Calculated properties

Formula & Symmetry & Theory & Computed band gap with SOC [eV] \\
\hline
Ca$_{4}$Au$_{3}$Sb & I4/mmm & r²SCAN & 0.00 \\